Calculated properties

We ran r2SCAN meta-GGA on hexagonal Al5C3N (P6_3/mmc, No. 194) and found that its percent change of axes for 1 percent of volume (a) is 0.31 and its percent change of axes for 1 percent of volume (c) is 0.38.
We ran r2SCAN+rVV10 on monoclinic Ag2Al2Te3Se (C2, No. 5) and found that its percent change of axes for 1 percent of volume (a) is 0.36, its percent change of axes for 1 percent of volume (b) is 0.30 and its percent change of axes for 1 percent of volume (c) is 0.33.